Computed values

According to DFT-r2SCAN, Ti on In's site in amorphous In2O3 (mean over sites, Fermi level at the valence band's top, against ω-Ti and tetragonal In) (remark: the same calculation in HSE06 failed its lab check; a learned potential made the glass) has a formation energy for q = +1 of -5.84 eV.

At the DFT-r2SCAN level, La$_{5}$Si$_{2}$As (space group No. 140) shows a μ$_{0M}$ of 0.094 T and a spin polarisation P(E$_{F}$) of 37 %.

At the DFT-r2SCAN level, SiPtO$_{4}$ (space group No. 109) shows a ΔE$_{f}$ of -1.69 eV per atom.

At the DFT-r2SCAN level, the (11-23) surface of Ti9O2N4 (space group P-3c1) (ending in half a plane of O2N4 over 9 Ti) shows a specific surface energy of 2.10 J/m².

At the r2SCAN with spin–orbit coupling level, NbCo (space group No. 62) shows an orbital magnetic moment of cobalt with spins along the b axis of 0.049 μ_B, an orbital moment of Nb for a-axis magnetisation of -0.002 μ_B and an orbital moment of Co for a-axis magnetisation of 0.041 μ_B.

At the DFT-r2SCAN level, cubic U$_{3}$Si shows a magnetic moment of 0.41 μB/atom.

At the DFT-PBEsol level, V4W3Al (space group Pmmm) shows a compression modulus of 232 GPa.

At the r2SCAN with HSE06 band edges level, a tantalum-on-cobalt antisite (Ta(Co)) in TaCoSr2O6 (space group No. 225) (remark: further charges may be stable) shows a full width at half maximum of the emission band at 300 K for hole capture at charge +1 of 0.59 eV.

At the DFT-PBEsol level, RbGaPH (space group No. 186) shows a ΔE$_{f}$ of -0.38 eV per atom.

At the DFT-r2SCAN level, BaSr$_{2}$In$_{9}$ (space group No. 166) shows an In–In nearest-neighbor distance of 3.06 angstrom, a nearest-neighbour bond length d(Sr–In) of 3.61 angstrom and a nearest-neighbour bond length d(Ba–In) of 3.70 angstrom.

At the r2SCAN+rVV10 level, Cs$_{3}$Lu$_{2}$Cl$_{9}$ (space group No. 167) (at 300 kelvin) shows an upper cut-off frequency enclosing 50% of the integrated spectral thermal conductivity κ(ω) of 22 cm⁻¹ and an upper cut-off frequency enclosing 90% of the integrated spectral thermal conductivity κ(ω) of 65 cm⁻¹.

At the r2SCAN with spin–orbit coupling level, C$_{8}$H$_{5}$Cl$_{2}$NO (space group No. 14) shows a valence-band spin splitting of 0.00 meV, a spin-splitting parameter α of the valence band of 0.00 eV Å, a CB spin splitting of 0.00 meV and a linear spin-splitting coefficient of the conduction band of 0.00 eV Å.

At the DFT-r2SCAN level, BaIn$_{2}$O$_{4}$ (space group No. 62) shows a maximum phonon frequency of 555 cm⁻¹, a mean vibrational frequency of 282 cm⁻¹, a Debye temperature θ$_{D}$ from the average phonon frequency of 541 K, a max. phononic bandgap width of 0 cm⁻¹, a ZPE of 52.4 meV/atom and a mass-specific isochoric heat capacity at 298 K of 0.340 kJ/(kg K).

According to DFT-HSE06, CuMn$_{5}$Br$_{12}$ (space group No. 12) has a maximum absolute local magnetic moment on Mn (atomic-sphere integration) of 4.55 μ_B, a maximum absolute local magnetic moment on Cu (atomic-sphere integration) of 0.61 μ_B and a maximum absolute local magnetic moment on Br (atomic-sphere integration) of 0.12 μ_B.

According to DFT-r2SCAN, RbGaBP2O8(OH) (space group P21/c) has an energy offset between the first and second valence bands of 0.00 eV.

According to r2SCAN+U, La$_{2}$FeGaO$_{6}$ (space group No. 14) (at 600 kelvin) has an upper cut-off frequency enclosing 50% of the integrated spectral thermal conductivity κ(ω) of 55 cm⁻¹ and an upper cut-off frequency enclosing 90% of the integrated spectral thermal conductivity κ(ω) of 275 cm⁻¹.

At the DFT-r2SCAN level, Y8CuZn2 (space group C2/m) shows a logarithmic volume derivative of the magnetic moment of 0.89 and a B of 50.3 GPa.

At the DFT-HSE06 level, ordered Sb$_{2}$Te$_{0.5}$Se$_{2.5}$ (space group No. 166) shows a calculated E$_{g}$ (direct) of 0.44 eV.

According to r2SCAN+rVV10 on a learned potential's paths, Pb$_{i}$ diffusion in B1 PbTe (ion charge: 2, path: the easiest) has a migration barrier E$_{m}$ of 0.58 eV.

According to DFT-r2SCAN, Mg$_{2}$NbN$_{3}$ (space group No. 12) has a convex hull distance ΔE$_{hull}$ of 17 meV/atom, a cohesion energy of 5.26 eV per atom and a D$_{calc}$ of 4.88 g cm⁻³.

According to DFT-PBEsol, ZnV$_{2}$O$_{4}$ (space group No. 160) (↑↓↑↓ spin stacking of (11$\bar{2}$0) planes) (remark: doubtful: a label or description may not fit the structure that was computed) has a D$_{calc}$ of 5.462 g cm⁻³ and a mean nearest-neighbour distance of 1.921 angstrom. As measured, ZnV2O4 (spinel, Fd-3m) has a density of 5.17 g/cm³ (X-ray density).

At the DFT-r2SCAN level, edgarbaileyite (Hg$_{6}$Si$_{2}$O$_{7}$) shows a mass-specific isochoric heat capacity at 298 K of 0.214 kJ/(kg K).

At the DFT-r2SCAN level, YInWO$_{6}$ (space group No. 102) shows a density-of-states mass of conduction electrons of 2.3 m₀, a conduction band effective density of states N$_{c}$ at 300 K of 8.8e+19 per cm³, a ΔE to next CB of 0.40 eV, a m$_{h}$* of 2.5 m₀, a hole density-of-states effective mass of 2.4 m₀ and a N$_{v}$ at 300 K of 9.6e+19 per cm³.

According to r2SCAN+rVV10 and HSE06, Cs2MnTe2 (space group Ibam) has an electronic part of the relative permittivity (ε$_{el}$) of 4.20, a lattice contribution to the static dielectric constant of 2.78, a refractive index of 2.05, a birefringence of 0.185, a normal-incidence reflectance below the band gap of 0.118 and an electronic polarizability of 26.3 Å³ per formula unit.